{"compound": "NaMnCl3", "space_group": "R3c", "method": "r2SCAN+U", "net magnetic moment [μB/formula unit]": 0.00}